First-principles data

crystal & symmetry & functional & result \\
\hline
orthorhombic yttrium orthoaluminate (YAlO3) & Imma & HSE06 hybrid DFT & cell volume (Z = 4) 201.5 Å³; volume per atom 10.07 Å³ \\
rhombohedral Y2Te2Se & R-3m & HSE06+D3 & conventional cell volume (hexagonal axes, Z = 3) 446.6 Å³; volume per atom 29.77 Å³ \\
hexagonal LaAuSb & P63/mmc & r2SCAN meta-GGA & volume of the unit cell 325.4 Å³; number of formula units Z 4; volume per atom 27.12 Å³ \\
rhombohedral BaPdAgGa & R3m & PET-OMat-S (machine-learned potential) & cell volume (hexagonal axes) 310.4 Å³; number of formula units Z 3 \\
C15 ZrZn2 & - & DFT (PBE) & cell volume (Z = 8) 404.4 Å³ \\
tetragonal MgCo2Sn & P4/mmm & N12-SX & cell volume V 54.85 Å³; number of atoms in the cell 4 \\
orthorhombic CsTlTaSI5 & Imm2 & r2SCAN+rVV10+SOC & unit-cell volume 692.4 Å³; number of atoms in the cell 18 \\
orthorhombic RbNbTe3 & Cmc21 & DFT (PBEsol) & volume of the conventional unit cell (Z = 4) 655.4 Å³ \\
HgGe5Si2SbAs & P3m1 & r2SCAN meta-GGA & volume of the unit cell 504.2 Å³; number of atoms in the cell 20 \\
monoclinic manganese selenite (MnSeO3) & P21/c & r2SCAN+U & unit-cell volume 579.2 Å³; number of formula units Z 8 \\
cubic MnPtCoGe & F-43m & DFT-LDA & unit cell volume 204.8 Å³; number of formula units Z 4 \\
tetragonal In2Al5 & I4/mmm & SevenNet-l3i5 (machine-learned potential) & unit-cell volume (Z = 2) 273.3 Å³; volume per atom 19.52 Å³ \\
cubic Ca4Rh3 & I-43d & r2SCAN meta-GGA & conventional cell volume (Z = 4) 634.2 Å³ \\
Nd4OsIn & F-43m & r2SCAN meta-GGA & cell volume 2770 Å³; number of formula units Z 16 \\
Ca2ScBiO6 & P21/c & HSE06 hybrid DFT & volume of the unit cell 255.6 Å³; number of atoms in the cell 20; volume per atom 12.78 Å³ \\
cubic Sc3Al5O12 & Ia-3d & HSE06 hybrid DFT & unit cell volume 1586 Å³; number of formula units Z 8; volume per atom 9.910 Å³ \\